Computed values

Calculations on monoclinic In2Ga2AlAs3Sb2 (Cm, No. 8) with PBEsol yield a unit cell volume (40 atoms) of 1088 Å³.